PtAg2 (P63/mmc, hexagonal) / r²SCAN / density: 13.92 g/cm³ / energy above competing phases: 6 meV/atom / cohesive energy: 3.86 eV/atom / states at Fermi level: 0.35 per eV per atom